MnRhPtIn (space group F-43m) | RPA@PBEsol (remark: doubtful: it includes the strain energy of another functional's geometry) | enthalpy of formation -0.5 eV/atom
Sr$_4$Te$_3$S (space group Pm$\bar{3}$m) | vdW-DF3-opt1 | enthalpy of formation -1.9 eV/atom
HoYCu$_2$O$_4$ (space group P$\bar{3}$m1) | r2SCAN | enthalpy of formation -2.6 eV/atom
In$_8$NAs$_7$ (space group R3) | PET-MAD-S 1.6 (machine-learned potential) | enthalpy of formation -0.2 eV/atom
LaMgSi$_2$ (space group I4$_1$/amd) | r2SCAN | enthalpy of formation -0.6 eV/atom
BaMn$_3$FeF$_{11}$ (space group P6$_3$) | PBE0 | enthalpy of formation -3.1 eV/atom
MnSi (space group P4/mmm) | r2SCAN | enthalpy of formation -0.2 eV/atom [expt.: MnSi (P213): formation enthalpy -14.48 kcal/mol, or -0.314 eV/atom (298 K)]
Pb$_3$CdSnS$_5$ (space group R3m) | PBEsol | enthalpy of formation -0.5 eV/atom
HfCo$_3$ (space group Pm$\bar{3}$m) | r2SCAN | enthalpy of formation -0.1 eV/atom
C$_{12}$H$_{12}$Cl$_{12}$ (space group P$\bar{1}$) | LDA (remark: doubtful: it includes the strain energy of another functional's geometry) | enthalpy of formation -0.3 eV/atom
In$_3$AlP$_3$Sb (space group R3m) | MACE-MPA-0 (machine-learned potential) | enthalpy of formation -0.2 eV/atom
VMo (space group P4/mmm), 3 + 3 superlattice | PET-OMAD-S (machine-learned potential) | enthalpy of formation -0.1 eV/atom
Ir$_4$BeZn$_2$Ga (space group P4/mmm) | PBEsol | enthalpy of formation -0.3 eV/atom
SrSnSi$_3$O$_9$ (space group P$\bar{6}$c2) | r2SCAN | enthalpy of formation -2.9 eV/atom
Y$_5$Pd$_2$Ga$_4$ (space group Pbam) | r2SCAN | enthalpy of formation -0.8 eV/atom
CeMgS$_3$ (space group P2$_1$/m) | r2SCAN | enthalpy of formation -1.8 eV/atom
Zr$_2$Cu$_2$Ga (space group Immm) | r2SCAN | enthalpy of formation -0.3 eV/atom
Mg4La2PtLi (space group Amm2) | r2SCAN+SOC | enthalpy of formation -0.4 eV/atom
Mg$_8$CuZn$_2$ (space group C2/m) | r2SCAN | enthalpy of formation 0.0 eV/atom
YbMgH4 (space group Cmc21) | r2SCAN | enthalpy of formation -0.5 eV/atom
BaMoSe$_4$ (space group I4$_1$/a) | WC (remark: doubtful: it includes the strain energy of another functional's geometry) | enthalpy of formation -0.8 eV/atom
HfTiCu (space group I4mm) | r2SCAN+D3(BJ)+SOC (remark: doubtful: it includes the strain energy of another functional's geometry) | enthalpy of formation -0.1 eV/atom
RbNaRe2O8 (space group C2/m) | r2SCAN | enthalpy of formation -2.0 eV/atom
In$_2$AlNAs$_2$ (space group P3m1) | PET-MAD-S 1.6 (machine-learned potential) | enthalpy of formation -0.2 eV/atom